Calculated properties

At the PBE0 level, pyrite-type SiO2 shows a unit cell volume (Z = 4) of 86.88 Å³ and a volume per atom of 7.240 Å³.

According to r2SCAN+rVV10, Nb2S (P4/nmm) has a unit cell volume of 103.0 Å³, a number of atoms in the cell of 6 and a volume per atom of 17.16 Å³.

According to DFT-r2SCAN, ScMgS2 (R-3m, No. 166) has a cell volume (hexagonal axes) of 212.2 Å³, a number of atoms in the cell of 12 and a volume per atom of 17.69 Å³.

At the DFT-r2SCAN level, GaGeVO6 (C2) shows a conventional cell volume of 643.3 Å³ and a number of formula units Z of 4.

At the vdW-DF2 level, In5GaAs2Bi4 (C2, No. 5) shows a cell volume V of 933.1 Å³ and a number of formula units Z of 2.

At the rigid-ion Morse (force field) level, BaAl2ZrO6 (R32) shows a unit cell volume (hexagonal axes, Z = 3) of 327.7 Å³.

According to DFT-PBEsol, Zn2RuTi3 (P4/mmm, No. 123) has a unit cell volume of 87.65 Å³ and a number of formula units Z of 1.

At the r2SCAN+rVV10 level, Li4Sm3TbTe8 (R-3m) shows a conventional cell volume (hexagonal axes, 48 atoms) of 1400 Å³.

According to PET-OMat-S+D3(BJ) (machine-learned potential), TlSiS3 (P-31m, No. 162) has a unit cell volume of 225.2 Å³ and a number of formula units Z of 2.

According to PET-MAD-S 1.6 (machine-learned potential), Au3Ca (I4/mmm, No. 139) has a conventional cell volume of 157.8 Å³ and a number of formula units Z of 2.

At the DFT-PBE level, TaAlO4 (P-4m2, No. 115) shows a volume of the conventional unit cell of 59.90 Å³ and a number of atoms in the cell of 6.

According to DFT-PBEsol, β-Ge3N4 (P63/m, No. 176) has a volume of the unit cell (14 atoms) of 173.4 Å³.

At the r2SCAN+rVV10 level, Cs2Au3Hg (Pmma) shows a cell volume of 364.6 Å³, a number of formula units Z of 2 and a volume per atom of 30.38 Å³.

At the DFT-r2SCAN level, SnMg2S4 (I-42m, No. 121) shows a cell volume V of 356.6 Å³, a number of atoms in the cell of 14 and a volume per atom of 25.47 Å³.

According to DFT-PBEsol, Ni3PtV2 (P4/mmm, No. 123) has a volume of the unit cell of 71.90 Å³ and a number of atoms in the cell of 6.

At the vdW-DF-cx level, Ga2CdSiAs4 (I-42m, No. 121) shows a volume of the conventional unit cell (16 atoms) of 384.7 Å³.

At the DFT-PBEsol level, defect chalcopyrite Al2CdS4 (remark: doubtful) shows a unit-cell volume of 309.4 Å³, a number of atoms in the cell of 14 and a volume per atom of 22.10 Å³.

At the r2SCAN+rVV10 level, Li2BaGeS4 (I-42m) shows a volume of the conventional unit cell (16 atoms) of 356.0 Å³.

At the DFT-r2SCAN level, Mo6MgCaS8 (P1, No. 1) shows a conventional cell volume of 301.1 Å³ and a number of atoms in the cell of 16.

At the DFT-r2SCAN level, ZnCu8La3 (P3m1, No. 156) shows a cell volume (12 atoms) of 205.6 Å³ and a volume per atom of 17.13 Å³.

According to DFT-PBEsol, Zn3CdO8 (R-3) has a unit cell volume (hexagonal axes) of 368.9 Å³ and a number of atoms in the cell of 36.

According to DFT-PBEsol, ZnLa2BaS5 (I4/mcm, No. 140) has a cell volume V (Z = 4) of 838.3 Å³ and a volume per atom of 23.29 Å³.

According to BLYP, CsCl-type ZnAu has a volume of the unit cell of 33.11 Å³, a number of formula units Z of 1 and a volume per atom of 16.56 Å³.

According to DFT-PBEsol, Ga2In3N5 (Cm, No. 8) has a volume of the unit cell of 274.4 Å³ and a number of formula units Z of 2.

At the r2SCAN+rVV10 level, ZrPbSi2O8 (P2/c, No. 13) shows a unit cell volume of 268.8 Å³ and a number of atoms in the cell of 24.

According to GFN1-xTB (tight binding), MoWS2Se2 (Pm, No. 6) has a volume of the unit cell of 108.2 Å³, a number of formula units Z of 1 and a volume per atom of 18.03 Å³.

At the DFT-r2SCAN level, AlW3 (Fm-3m, No. 225) shows a unit cell volume of 248.5 Å³ and a number of formula units Z of 4.

According to r2SCAN+D3(BJ), HgAg2GeSe4 (I-42m, No. 121) has a conventional cell volume of 417.9 Å³, a number of formula units Z of 2 and a volume per atom of 26.12 Å³.

At the MACE-MPA-0 (machine-learned potential) level, TiC (P63/mmc) shows a unit-cell volume of 48.40 Å³ and a number of atoms in the cell of 4.

According to MACE-MPA-0 (machine-learned potential), SnAu3Sb2 (Fmmm, No. 69) has a volume of the unit cell (Z = 4) of 576.6 Å³.

According to PET-OMat-S (machine-learned potential), GaLaCaSi (Amm2, No. 38) has a volume of the unit cell (8 atoms) of 209.3 Å³.

At the DFT-r2SCAN level, Ti6GaSn (Amm2) shows a unit cell volume of 276.0 Å³ and a number of atoms in the cell of 16.